{"formula": "TlNbO4", "sg": "Pnc2", "xc": "SevenNet-l3i5 (machine-learned potential)", "minimum optical phonon frequency ω_min at the Γ point (imaginary modes negative) [cm^-1]": 77.76}
{"formula": "Y3Au2Zn3", "sg": "Cmcm", "xc": "r2SCAN", "volume per atom [A^3/atom]": 21.3}